Q: What does r²SCAN+U give for Sr₆YMn(BO₃)₆ (P1̄) (T = 600 K)?
A: The frequency below which heat is carried in 100 nm grains (50%) is 57 cm-1 and the frequency below which heat is carried in 100 nm grains (90%) is 203 cm-1.

Q: What does r²SCAN+rVV10 give for Ba<sub>3</sub>Sr<sub>3</sub>As<sub>4</sub>P<sub>2</sub> (P-62m) (temp. 300 K)?
A: The frequency below which heat is carried in 100 nm grains (50%) is 59 cm-1 and the frequency below which heat is carried in 100 nm grains (90%) is 108 cm-1.

Q: What does r2SCAN give for wurtz-stannite Li<sub>2</sub>CdGeS<sub>4</sub> (temp. 600 K)?
A: The frequency below which heat is carried in 100 nm grains (50%) is 41 cm-1 and the frequency below which heat is carried in 100 nm grains (90%) is 129 cm-1.

Task: estimate the r2SCAN result for RuAsO<sub>4</sub> (I4<sub>1</sub>md) (temp. 300 K).
Answer: frequency below which heat is carried in 100 nm grains (50%) 122 cm-1 and frequency below which heat is carried in 100 nm grains (90%) 293 cm-1

Task: estimate the r2SCAN result for CoMnCr<sub>4</sub>S<sub>8</sub> (F-43m) (temp. 600 K).
Answer: frequency below which heat is carried in 100 nm grains (50%) 79 cm-1 and frequency below which heat is carried in 100 nm grains (90%) 181 cm-1

Q: What does r²SCAN+U give for MnIn<sub>2</sub>F<sub>8</sub> (C2/m) (temp. 300 K)?
A: The frequency below which heat is carried in 100 nm grains (50%) is 62 cm-1 and the frequency below which heat is carried in 100 nm grains (90%) is 211 cm-1.

Q: What does r2SCAN give for Li2Ti6O13 (C2/m) (at 300 K)?
A: The frequency below which heat is carried in 100 nm grains (50%) is 92 cm-1 and the frequency below which heat is carried in 100 nm grains (90%) is 303 cm-1.

Q: What does r2SCAN give for Ga(SO<sub>4</sub>)F (C2/c) (temp. 600 K)?
A: The frequency below which heat is carried in 100 nm grains (50%) is 87 cm-1 and the frequency below which heat is carried in 100 nm grains (90%) is 344 cm-1.

Task: estimate the r²SCAN+rVV10 result for ordered Sr<sub>0.625</sub>Ca<sub>0.375</sub>Te (R-3m) (temp. 600 K).
Answer: frequency below which heat is carried in 100 nm grains (50%) 55 cm-1 and frequency below which heat is carried in 100 nm grains (90%) 93 cm-1

Task: estimate the r2SCAN result for orthorhombic BaSi2 (Pnma) (at 300 K).
Answer: frequency below which heat is carried in 100 nm grains (50%) 38 cm-1 and frequency below which heat is carried in 100 nm grains (90%) 86 cm-1

Task: estimate the r²SCAN+rVV10 result for MgGa<sub>2</sub>Te<sub>4</sub> (P-42m) (temp. 600 K).
Answer: frequency below which heat is carried in 100 nm grains (50%) 41 cm-1 and frequency below which heat is carried in 100 nm grains (90%) 84 cm-1

Task: estimate the r2SCAN result for ZnSb2O6 (P42/mnm) (at 300 K).
Answer: frequency below which heat is carried in 100 nm grains (50%) 110 cm-1 and frequency below which heat is carried in 100 nm grains (90%) 234 cm-1

Task: estimate the r²SCAN+U result for NaTiSi2O6 (P-1) (at 600 K).
Answer: frequency below which heat is carried in 100 nm grains (50%) 109 cm-1 and frequency below which heat is carried in 100 nm grains (90%) 551 cm-1

Task: estimate the r2SCAN result for CuZnGaSe<sub>3</sub> (Cm) (temp. 600 K).
Answer: frequency below which heat is carried in 100 nm grains (50%) 47 cm-1 and frequency below which heat is carried in 100 nm grains (90%) 101 cm-1

Q: What does r2SCAN give for half-Heusler ZrPtSn (temp. 600 K)?
A: The frequency below which heat is carried in 100 nm grains (50%) is 82 cm-1 and the frequency below which heat is carried in 100 nm grains (90%) is 152 cm-1.

Task: estimate the r²SCAN+U result for CoFeAlO<sub>4</sub> (P4<sub>1</sub>22) (temp. 600 K).
Answer: frequency below which heat is carried in 100 nm grains (50%) 89 cm-1 and frequency below which heat is carried in 100 nm grains (90%) 213 cm-1